Computed values

compound & functional & total magnetic moment [μB/formula unit] \\
\hline
epsilon-iron oxyhydroxide & r2SCAN+U & 0.00 \\
cubic spinel CuIn$_{5}$S$_{8}$ & DFT (r2SCAN) & 0.00 \\